r²SCAN+rVV10 run on Ir2Sb3As3 (R-3) finished: unit cell volume (hexagonal axes) = 2113 Å³, number of formula units Z = 12
r²SCAN+U run on SrCo6O11 (P63/mmc) finished: volume of the unit cell (Z = 2) = 344.9 Å³
r²SCAN run on L12 FePd3 finished: conventional cell volume (4 atoms) = 57.52 Å³
PBEsol run on Mn2Fe3 (Fmmm) finished: volume of the conventional unit cell (20 atoms) = 214.2 Å³
HSE03+SOC run on InGa3Al3As7 (R3m) finished: unit cell volume (hexagonal axes, 42 atoms) = 998.8 Å³
r²SCAN+rVV10 run on ScPtNiIn (I-4m2) finished: volume of the conventional unit cell = 129.8 Å³, number of formula units Z = 2, volume per atom = 16.23 Å³
PET-OMat-S (machine-learned potential) run on Cu3AgIn3Sn (Pmm2) finished: volume of the unit cell (Z = 1) = 154.5 Å³
r²SCAN+rVV10 run on Ac6US12 (R-3) finished: unit cell volume (hexagonal axes) = 1692 Å³, number of formula units Z = 3
r²SCAN run on Li2MgNi3N3 (P-62m) finished: cell volume = 117.3 Å³, number of atoms in the cell = 9
PBE run on HfO2 (P42/nmc) finished: volume of the unit cell = 66.25 Å³, number of atoms in the cell = 6
PBEsol run on AuCuSn (Imm2) finished: conventional cell volume = 112.1 Å³, number of atoms in the cell = 6, volume per atom = 18.68 Å³
LDA run on Ca2AgZn (P4/mmm) finished: cell volume = 90.42 Å³, number of atoms in the cell = 4
r²SCAN+U run on ZnMnF6 (R-3) finished: unit cell volume (hexagonal axes, Z = 3) = 280.8 Å³
GFN1-xTB (tight binding) run on Ga3AlAsP2Sb (Aem2) finished: unit cell volume = 759.0 Å³, number of formula units Z = 4
PET-OMat-S (machine-learned potential) run on ordered Ga0.75Al0.25Sb0.25P0.25As0.5 (Pm) finished: unit cell volume = 195.2 Å³, number of atoms in the cell = 8
r²SCAN run on SrAcMgAsO6 (P42/mmc) finished: unit cell volume = 236.8 Å³, number of atoms in the cell = 20
PET-OMat-S (machine-learned potential) run on VCoNi2Si5 (Imm2) finished: volume of the conventional unit cell = 238.5 Å³, number of atoms in the cell = 18, volume per atom = 13.25 Å³
PET-OMat-S (machine-learned potential) run on Cd2HgS3 (P3m1) finished: cell volume = 317.0 Å³, number of atoms in the cell = 12
PBEsol run on ordered Hf0.5Ti0.5TaCr (C2/m) finished: unit-cell volume = 189.3 Å³, number of atoms in the cell = 12
PET-OMAD-S (machine-learned potential) run on HfRuGe (Pnma) finished: unit cell volume (12 atoms) = 193.0 Å³
MACE-MPA-0 (machine-learned potential) run on CaOsPtSi2 (I-4m2) finished: cell volume V (10 atoms) = 170.5 Å³
PBE run on MgScGaC2 (P-4m2) finished: unit cell volume = 75.51 Å³, number of formula units Z = 1, volume per atom = 15.10 Å³
RPBE run on bcc Ta finished: volume of the unit cell = 37.19 Å³, number of atoms in the cell = 2
AM05 run on ordered Ge0.5Sn0.5TaC (I-4m2) finished: unit cell volume (12 atoms) = 206.6 Å³